tetragonal CaGaN [P4/nmm] / r2SCAN+D3(BJ) / ΔE_f: -0.9 eV atom⁻¹